{"compound": "hexagonal SrPtZn", "space_group": "P63/mmc", "method": "DFT-r2SCAN", "volume of the unit cell (6 atoms) [Å³]": 140.8}